DFT results

r2SCAN+U predicts that RbSrTiF$_{6}$ (space group Imma, orthorhombic) has an energy offset ΔE to the next same-spin valence band of 0.00 eV.